{"compound": "diamond cubic elemental silicon", "system": "Zn–Zn complex (ZnSi–ZnSi)", "method": "r2SCAN", "charge-state transition level (0/-1) referenced to the VBM [eV]": 0.20, "charge-state transition level (-1/-2) referenced to the VBM [eV]": 0.47}
{"compound": "LiH (lithium hydride)", "space_group": "Fm-3m, cubic", "system": "Pm replacing Li (PmLi)", "method": "r2SCAN with HSE06 band edges", "remark": "4f levels left out", "charge-state transition level (+2/+1) referenced to the VBM [eV]": 2.58, "charge-state transition level (+2/+1) under the CBM [eV]": 1.39, "charge-state transition level (+1/0) referenced to the VBM [eV]": 3.32, "charge-state transition level (+1/0) under the CBM [eV]": 0.65}
{"compound": "monoclinic hafnium dioxide", "space_group": "P21/c, monoclinic", "system": "La–Lu complex (LaHf–LuHf)", "method": "HSE06", "remark": "the host may rearrange around La_Hf–Lu_Hf(+2); the host may rearrange around La_Hf–Lu_Hf(+1)", "charge-state transition level (+2/+1) referenced to the VBM [eV]": 0.21, "charge-state transition level (+2/+1) under the CBM [eV]": 5.48}
{"compound": "10H-ZnS", "space_group": "P63mc", "system": "Al on Zn's site, site 2a at 0 0 0.2", "experiment": "ZnS (phase not stated): defect level below the conduction band = 100 meV (for Al, donor)", "method": "HSE06", "charge-state transition level (+1/0) referenced to the VBM [eV]": 3.34, "charge-state transition level (+1/0) under the CBM [eV]": 0.04}
{"compound": "α-trisilicon tetranitride", "space_group": "P31c, trigonal", "system": "As interstitial defect (As_i)", "method": "r2SCAN with HSE06 band edges", "remark": "further charges may be stable", "charge-state transition level (+3/+2) referenced to the VBM [eV]": 0.81, "charge-state transition level (+3/+2) under the CBM [eV]": 5.32, "charge-state transition level (+2/+1) referenced to the VBM [eV]": 2.13, "charge-state transition level (+2/+1) under the CBM [eV]": 4.01, "charge-state transition level (+1/0) referenced to the VBM [eV]": 2.73, "charge-state transition level (+1/0) under the CBM [eV]": 3.40}
{"compound": "Al2MgSiN4", "space_group": "I-42m, tetragonal", "system": "P replacing Si (PSi)", "method": "HSE06", "charge-state transition level (+1/0) referenced to the VBM [eV]": 4.40, "charge-state transition level (+1/0) under the CBM [eV]": 0.08}
{"compound": "TaMg2N3", "space_group": "C2/m, monoclinic", "system": "W replacing Ta (WTa)", "method": "r2SCAN with HSE06 band edges", "remark": "further charges may be stable", "charge-state transition level (+1/0) referenced to the VBM [eV]": 1.80}
{"compound": "Ta4Co5As5", "space_group": "I-4", "system": "Co vacancy, site 8g at 0.11 0.71 0.49", "method": "HSE06", "charge-state transition level (+2/+1) referenced to the VBM [eV]": 0.82, "charge-state transition level (+2/+1) under the CBM [eV]": 1.06}
{"compound": "NaPbB5O9", "space_group": "P21/c", "system": "Fe on Na's site", "method": "DD-RSH-CAM", "remark": "further charges may be stable", "charge-state transition level (0/-2) referenced to the VBM [eV]": 6.99, "charge-state transition level (0/-2) under the CBM [eV]": 0.86, "charge-state transition level (-2/-3) referenced to the VBM [eV]": 7.07, "charge-state transition level (-2/-3) under the CBM [eV]": 0.77}
{"compound": "ZnBe3Se4", "space_group": "P-43m", "system": "Se vacancy", "method": "HSE06", "remark": "further charges may be stable", "charge-state transition level (+2/0) referenced to the VBM [eV]": 1.51, "charge-state transition level (+2/0) under the CBM [eV]": 2.05, "charge-state transition level (0/-1) referenced to the VBM [eV]": 2.92, "charge-state transition level (0/-1) under the CBM [eV]": 0.64, "charge-state transition level (-1/-2) referenced to the VBM [eV]": 3.23, "charge-state transition level (-1/-2) under the CBM [eV]": 0.33}
{"compound": "InBi3O6", "space_group": "R-3, rhombohedral", "system": "In interstitial (In_i)", "method": "HSE06", "charge-state transition level (+3/+1) referenced to the VBM [eV]": 1.98, "charge-state transition level (+3/+1) under the CBM [eV]": 1.40}
{"compound": "rutile stannic oxide", "space_group": "P42/mnm, tetragonal", "system": "In–Zn complex (InSn–ZnSn)", "method": "r2SCAN", "remark": "the host may rearrange around In_Sn–Zn_Sn(-1)", "charge-state transition level (-1/-2) referenced to the VBM [eV]": 0.49}
{"compound": "Sn2InBi3Se8", "space_group": "C2/m, monoclinic", "system": "H interstitial defect (H_i)", "method": "r2SCAN+rVV10 with HSE06 band edges", "charge-state transition level (+1/0) referenced to the VBM [eV]": 0.65, "charge-state transition level (+1/0) under the CBM [eV]": 0.00}
{"compound": "AlZnAsSe", "space_group": "R3m, rhombohedral", "system": "Si replacing Al (SiAl)", "method": "HSE06", "remark": "further charges may be stable", "charge-state transition level (+1/0) referenced to the VBM [eV]": 2.40, "charge-state transition level (+1/0) under the CBM [eV]": 0.02}
{"compound": "CdHgTe2", "space_group": "Pmn21, orthorhombic", "system": "Te-on-Cd antisite defect (TeCd)", "method": "r2SCAN+rVV10 with HSE06 band edges", "charge-state transition level (+2/+1) referenced to the VBM [eV]": 0.07, "charge-state transition level (+2/+1) under the CBM [eV]": 0.65, "charge-state transition level (+1/0) referenced to the VBM [eV]": 0.16, "charge-state transition level (+1/0) under the CBM [eV]": 0.56}
{"compound": "MgTe2O5", "space_group": "Pbcn, orthorhombic", "system": "O vacancy (VO), site 8d at 0.19 0.21 0.18", "method": "DD-RSH-CAM", "remark": "further charges may be stable", "charge-state transition level (+2/0) referenced to the VBM [eV]": 1.75, "charge-state transition level (+2/0) under the CBM [eV]": 2.50}
{"compound": "SrTe2F10", "space_group": "C2/c", "system": "interstitial F", "method": "r2SCAN+rVV10 with HSE06 band edges", "charge-state transition level (0/-1) referenced to the VBM [eV]": 3.04, "charge-state transition level (0/-1) under the CBM [eV]": 3.51}
{"compound": "TlLiS", "space_group": "P4/nmm, tetragonal", "system": "Mg replacing Li (MgLi)", "method": "r2SCAN+rVV10 with HSE06 band edges", "charge-state transition level (+1/0) referenced to the VBM [eV]": 1.51, "charge-state transition level (+1/0) under the CBM [eV]": 0.00}
{"compound": "Ga2Ag2Te3Se", "space_group": "C2, monoclinic", "system": "Ga vacancy (VGa)", "method": "HSE06", "remark": "further charges may be stable", "charge-state transition level (-1/-2) referenced to the VBM [eV]": 0.46, "charge-state transition level (-1/-2) under the CBM [eV]": 0.80, "charge-state transition level (-2/-3) referenced to the VBM [eV]": 0.93, "charge-state transition level (-2/-3) under the CBM [eV]": 0.33}
{"compound": "β-hafnium molybdate", "system": "Fe replacing Hf (FeHf)", "method": "r2SCAN with HSE06 band edges", "charge-state transition level (-1/-2) referenced to the VBM [eV]": 3.70}
{"compound": "Sr2AlNbO6 (strontium aluminum niobate)", "space_group": "Fm-3m, cubic", "system": "H interstitial defect (H_i)", "method": "r2SCAN with HSE06 band edges", "charge-state transition level (+1/0) referenced to the VBM [eV]": 3.71, "charge-state transition level (+1/0) under the CBM [eV]": 0.81, "charge-state transition level (0/-1) referenced to the VBM [eV]": 3.89, "charge-state transition level (0/-1) under the CBM [eV]": 0.62}
{"compound": "Th2NaK3O6", "space_group": "C2/c, monoclinic", "system": "H interstitial defect (H_i)", "method": "r2SCAN with HSE06 band edges", "charge-state transition level (+1/-1) referenced to the VBM [eV]": 3.58, "charge-state transition level (+1/-1) under the CBM [eV]": 1.68}
{"compound": "Zn2Ge2AsP3", "space_group": "C2, monoclinic", "system": "O replacing As (OAs)", "method": "HSE06", "remark": "further charges may be stable", "charge-state transition level (+1/-1) referenced to the VBM [eV]": 0.84, "charge-state transition level (+1/-1) under the CBM [eV]": 0.96}
{"compound": "tetragonal SiS2", "space_group": "I-42d", "system": "S on Si's site", "method": "HSE06", "charge-state transition level (+2/+1) referenced to the VBM [eV]": 0.60, "charge-state transition level (+2/+1) under the CBM [eV]": 3.60, "charge-state transition level (+1/0) referenced to the VBM [eV]": 1.29, "charge-state transition level (+1/0) under the CBM [eV]": 2.91, "charge-state transition level (0/-1) referenced to the VBM [eV]": 2.34, "charge-state transition level (0/-1) under the CBM [eV]": 1.86}
{"compound": "Zn2Ge2As3P", "space_group": "C2", "system": "Sb on Ge's site", "method": "HSE06", "charge-state transition level (+1/0) referenced to the VBM [eV]": 1.30, "charge-state transition level (+1/0) under the CBM [eV]": 0.05}
{"compound": "chalcopyrite BeSiN2", "space_group": "I-42d", "system": "interstitial N", "method": "r2SCAN with HSE06 band edges", "remark": "further charges may be stable", "charge-state transition level (0/-1) referenced to the VBM [eV]": 3.81, "charge-state transition level (0/-1) under the CBM [eV]": 1.05}
{"compound": "ZrO2 (zirconium oxide)", "space_group": "Pca21, orthorhombic", "system": "H interstitial defect (H_i)", "method": "HSE06", "charge-state transition level (+1/-1) referenced to the VBM [eV]": 3.97, "charge-state transition level (+1/-1) under the CBM [eV]": 1.53}
{"compound": "MoW2Se2S4", "space_group": "P-6m2, hexagonal", "system": "Re replacing Mo (ReMo)", "method": "r2SCAN+rVV10 with HSE06 band edges", "charge-state transition level (+1/0) referenced to the VBM [eV]": 1.42, "charge-state transition level (+1/0) under the CBM [eV]": 0.06}
{"compound": "Mg2SrAs2", "space_group": "P-3m1, trigonal", "system": "Li replacing Mg (LiMg)", "method": "HSE06", "charge-state transition level (0/-1) referenced to the VBM [eV]": 0.05, "charge-state transition level (0/-1) under the CBM [eV]": 1.90}
{"compound": "Ta3LiO8", "space_group": "C2/c, monoclinic", "system": "O vacancy (VO), site 8f at 0.15 0.05 0.06", "method": "r2SCAN with HSE06 band edges", "remark": "further charges may be stable", "charge-state transition level (+2/+1) referenced to the VBM [eV]": 3.76, "charge-state transition level (+2/+1) under the CBM [eV]": 1.18, "charge-state transition level (+1/0) referenced to the VBM [eV]": 3.94, "charge-state transition level (+1/0) under the CBM [eV]": 1.00}
{"compound": "non-crystalline Sc40O60", "system": "C interstitial defect (C_i), mean over sites", "method": "r2SCAN", "remark": "the same calculation in HSE06 failed its lab check; a learned potential made the glass", "charge-state transition level (-2/-3) referenced to the VBM [eV]": 3.60, "charge-state transition level (-3/-4) referenced to the VBM [eV]": 2.94, "charge-state transition level (+4/+2) referenced to the VBM [eV]": 2.10, "charge-state transition level (+2/0) referenced to the VBM [eV]": 2.72, "charge-state transition level (+1/-1) referenced to the VBM [eV]": 2.63, "charge-state transition level (0/-2) referenced to the VBM [eV]": 2.80}
{"compound": "Al2Ag2Se3S", "space_group": "C2, monoclinic", "system": "Al vacancy (VAl)", "method": "r2SCAN with HSE06 band edges", "charge-state transition level (-2/-3) referenced to the VBM [eV]": 1.79, "charge-state transition level (-2/-3) under the CBM [eV]": 0.71}